| Crystal | Space group | Theory | HSE06 birefringence | n (HSE06) |
|---|---|---|---|---|
| TiWB2O8 | I-4 | HSE06, on the structure from r²SCAN, of the electrons alone, at long wavelengths | 0.068 | 2.445 |
| Au2O(SeO3)2 | Pba2 | HSE06, on the structure from r²SCAN, of the electrons alone, at long wavelengths | 0.277 | 2.173 |
| CaLaGaO4 | Pnma | HSE06, on the structure from r²SCAN, of the electrons alone, at long wavelengths | 0.015 | 1.816 |
| half-Heusler lithium zinc antimonide | - | HSE06, on the structure from r²SCAN+rVV10, of the electrons alone, at long wavelengths | 0.000 | 3.695 |